r2SCAN with HSE06 band edges gives a K_Ba center in Ba3As2P4O16 [C2/c] (8f site at (0.21, 0.07, 0.77), most favorable growth conditions for the defect) (remark: further charges may be stable) a formation energy with Fermi level in mid gap of -0.41 eV.
r2SCAN+rVV10 with HSE06 band edges predicts that a Ho_Cd center in Mg2Cd3TeS4 [I-4m2] (under growth conditions most conducive to the defect, on the 2a site at (0, 0, 0)) has a formation energy with Fermi level in mid gap of 1.03 eV.
r2SCAN with HSE06 band edges predicts that a Si_S center in Ag2BeSiS4 [I-4] (optimal growth conditions for forming the defect) (remark: further charges may be stable) has a formation energy with Fermi level in mid gap of 4.23 eV.
r2SCAN+rVV10 with HSE06 band edges gives a F_O center in C9H6CrO3 [P21/m] (4f (0.43, 0.06, 0.28), μi fixed by equilibrium with the decomposition products) a formation energy with Fermi level in mid gap of 3.37 eV.
r2SCAN+rVV10 with HSE06 band edges gives a Li_Cd center in Cd2TeSe [P-4m2] (optimal growth conditions for forming the defect) a formation energy with Fermi level in mid gap of 0.46 eV.
r2SCAN with HSE06 band edges gives a N_i center in InGaN2 [I-42d] (host decomposition products as atomic reservoirs) (remark: further charges may be stable) a formation energy with Fermi level in mid gap of 3.20 eV.
r2SCAN+rVV10 with HSE06 band edges predicts that a Te_Sb center in tetradymite-type Sb2Te2Se (optimal growth conditions for forming the defect) (remark: further charges may be stable) has a formation energy with Fermi level in mid gap of 0.65 eV.
r2SCAN with HSE06 band edges gives an Al_Si center in Si2(CN2)N2 [Aea2] (host decomposition products as atomic reservoirs) (remark: further charges may be stable) a formation energy with Fermi level in mid gap of -0.13 eV.
r2SCAN with HSE06 band edges gives an O_i center in smithsonite (ZnCO3) (optimal growth conditions for forming the defect) a formation energy with Fermi level in mid gap of 3.78 eV.
r2SCAN with HSE06 band edges gives a Sr_Ag center in BaAgSF [P4/nmm] (optimal growth conditions for forming the defect) (remark: further charges may be stable) a formation energy with Fermi level in mid gap of 2.04 eV.
r2SCAN with HSE06 band edges predicts that F on O's site in Mg2Te2O7 [Cm] (site 4b at 0.39 0.19 0.68, in equilibrium with the phases into which the crystal would decompose) has a formation energy with Fermi level in mid gap of 1.07 eV.
r2SCAN with HSE06 band edges gives F on O's site in α-Zn2V2O7 [C2/c] (site 8f at 0.22 0.42 0.11, in the growth that favours it most) a formation energy with Fermi level in mid gap of -0.02 eV.
r2SCAN with HSE06 band edges predicts that a Va_O center in CaLu2O4 [Pnma] (growth environment most conducive to this defect, lattice site 4c (0.49, 0.25, 0.29)) (remark: further charges may be stable) has a formation energy with Fermi level in mid gap of -1.10 eV.
r2SCAN+rVV10 with HSE06 band edges predicts that an Al_Sn center in 1T-SnSeS (optimal growth conditions for forming the defect) has a formation energy with Fermi level in mid gap of 0.91 eV.
r2SCAN+rVV10 with HSE06 band edges predicts that a Cl_O center in GeO [Pca21] (optimal growth conditions for forming the defect) (remark: further charges may be stable) has a formation energy with Fermi level in mid gap of 1.93 eV.
r2SCAN with HSE06 band edges gives a Va_O center in CaVAsO6 [P-31c] (optimal growth conditions for forming the defect) (remark: further charges may be stable; By its imaginary polar vibration the perfect crystal would distort at 0 K, and these numbers are for the undistorted form) a formation energy with Fermi level in mid gap of -1.09 eV.
r2SCAN with HSE06 band edges gives a C_N center in YAl7N8 [Cm] (under growth conditions most conducive to the defect, on the 2a site at (0.7, 0, 0.01)) (remark: further charges may be stable) a formation energy with Fermi level in mid gap of 0.76 eV.
r2SCAN with HSE06 band edges predicts that an Y_Ca center in α-CaF2 (optimal growth conditions for forming the defect) (remark: further charges may be stable) has a formation energy with Fermi level in mid gap of -2.65 eV.
r2SCAN with HSE06 band edges predicts that a H_i center in A-type Y2O3 (optimal growth conditions for forming the defect) has a formation energy with Fermi level in mid gap of 1.53 eV.
r2SCAN+rVV10 with HSE06 band edges gives a Li_i center in Be(H2PO2)2 [P41212] (host decomposition products as atomic reservoirs) (remark: further charges may be stable) a formation energy with Fermi level in mid gap of 1.72 eV.
r2SCAN with HSE06 band edges predicts that Ge on P's site in CaGa2P2 [P63/mmc] (in the growth that favours it most) has a formation energy with Fermi level in mid gap of -0.14 eV.
r2SCAN with HSE06 band edges gives N vacancy in CaGeN2 [I-42d] (in equilibrium with the phases into which the crystal would decompose) (remark: The perfect crystal gains by a distortion that a defect or a carrier set off in another calculation, so it is probably unstable at 0 K, and these numbers are for the undistorted form) a formation energy with Fermi level in mid gap of 1.74 eV.
r2SCAN with HSE06 band edges gives a Se_As center in Ti2Ir2BiAs [Pm] (1b site (0.62, 0.5, 0.39), under growth conditions most favorable to the defect) (remark: further charges may be stable) a formation energy with Fermi level in mid gap of 1.28 eV.
r2SCAN+rVV10 with HSE06 band edges predicts that a H_i center in GaPoBr [P21/c] (optimal growth conditions for forming the defect) has a formation energy with Fermi level in mid gap of 1.82 eV.